Within r²SCAN+rVV10, KNaSe5 (No. 8) is found to have a closest Se–Se contact distance of 2.37 Å, a Na–Se nearest-neighbor distance of 3.11 Å and a K–Se nearest-neighbor distance of 3.21 Å. Within r²SCAN, ordered Hf0.5Ti0.5P (No. 187) is found to have a Ti–P nearest-neighbor distance of 2.45 Å and a Hf–P nearest-neighbor distance of 2.55 Å. Within r²SCAN, LaRhCuAl5 (No. 44) is found to have a Cu–Al nearest-neighbor distance of 2.35 Å, a Rh–Al nearest-neighbor distance of 2.36 Å and a La–Cu nearest-neighbor distance of 3.19 Å. BaY2Se3 (P-3m1) was studied in r²SCAN+rVV10, where its Y–Se nearest-neighbor distance equals 2.89 Å and its Ba–Se nearest-neighbor distance equals 3.22 Å. BaNpMoO6 (No. 149) was studied in r²SCAN, where its Mo–O nearest-neighbor distance equals 1.93 Å, its Np–O nearest-neighbor distance equals 2.21 Å and its Ba–O nearest-neighbor distance equals 2.73 Å. MnAs2Te4 (No. 12) was studied in r²SCAN+rVV10, where its As–Te nearest-neighbor distance equals 2.64 Å and its Mn–Te nearest-neighbor distance equals 2.80 Å. Ti2TaGe6 (No. 21) was studied in r²SCAN, where its closest Ge–Ge contact distance equals 2.64 Å, its Ti–Ge nearest-neighbor distance equals 2.66 Å and its Ta–Ge nearest-neighbor distance equals 2.69 Å. Within r²SCAN, CaAc2RhO6 (No. 14) is found to have a Rh–O nearest-neighbor distance of 1.98 Å, a Ca–O nearest-neighbor distance of 2.24 Å and an Ac–O nearest-neighbor distance of 2.52 Å. Fe2Ni6Ge (No. 12) was studied in r²SCAN, where its Fe–Ni nearest-neighbor distance equals 2.38 Å and its Ni–Ge nearest-neighbor distance equals 2.45 Å. Cs4HfS4 (No. 121) was studied in r²SCAN+rVV10, where its Hf–S nearest-neighbor distance equals 2.39 Å and its Cs–S nearest-neighbor distance equals 3.50 Å. Within r²SCAN+rVV10, calcium zirconium selenide (No. 194) is found to have a Zr–Se nearest-neighbor distance of 2.66 Å and a Ca–Se nearest-neighbor distance of 3.48 Å. Within r²SCAN, AgScSi2O6 (No. 15) is found to have a Si–O nearest-neighbor distance of 1.60 Å, a Sc–O nearest-neighbor distance of 2.03 Å and an Ag–O nearest-neighbor distance of 2.49 Å. Within r²SCAN, caustic potash (No. 36) is found to have an O–H nearest-neighbor distance of 0.97 Å and a K–O nearest-neighbor distance of 2.67 Å. Ti3V (Fm-3m) was studied in r²SCAN, where its closest Ti–Ti contact distance equals 2.80 Å and its Ti–V nearest-neighbor distance equals 2.80 Å. Within r²SCAN, LiIn(CN2)2 (No. 60) is found to have a C–N nearest-neighbor distance of 1.21 Å, an In–N nearest-neighbor distance of 2.21 Å and a Li–N nearest-neighbor distance of 2.23 Å. Within r²SCAN+U, RbK2CrF8 (P2/m) is found to have a Cr–F nearest-neighbor distance of 1.81 Å, a closest F–F contact distance of 2.00 Å, a K–F nearest-neighbor distance of 2.56 Å and a Rb–F nearest-neighbor distance of 3.04 Å. Within r²SCAN, TlIn(SeO4)2 (No. 12) is found to have a Se–O nearest-neighbor distance of 1.61 Å, an In–O nearest-neighbor distance of 2.13 Å and a Tl–O nearest-neighbor distance of 2.94 Å. Tl3MnCl5 (No. 140) was studied in r²SCAN+U+rVV10, where its Mn–Cl nearest-neighbor distance equals 2.36 Å and its Tl–Cl nearest-neighbor distance equals 3.10 Å. SrRh3 (R-3m) was studied in r²SCAN, where its closest Rh–Rh contact distance equals 2.58 Å and its Sr–Rh nearest-neighbor distance equals 3.11 Å. RbLaHg2Br8 (No. 2) was studied in r²SCAN+rVV10, where its Hg–Br nearest-neighbor distance equals 2.52 Å, its La–Br nearest-neighbor distance equals 2.92 Å and its Rb–Br nearest-neighbor distance equals 3.45 Å. Within r²SCAN, Ca3Au2Al4 (No. 12) is found to have an Au–Al nearest-neighbor distance of 2.53 Å, a Ca–Au nearest-neighbor distance of 3.11 Å and a Ca–Al nearest-neighbor distance of 3.19 Å. Within r²SCAN+U, bismuth nickel oxide (No. 148) is found to have a Ni–O nearest-neighbor distance of 2.09 Å and a Bi–O nearest-neighbor distance of 2.20 Å. MgAu5Zn (No. 123) was studied in r²SCAN, where its Au–Zn nearest-neighbor distance equals 2.61 Å, its closest Au–Au contact distance equals 2.89 Å and its Mg–Au nearest-neighbor distance equals 2.89 Å. poitevinite (CuSO4·H2O) was studied in r²SCAN, where its H–O nearest-neighbor distance equals 0.98 Å, its S–O nearest-neighbor distance equals 1.46 Å and its Cu–O nearest-neighbor distance equals 1.94 Å.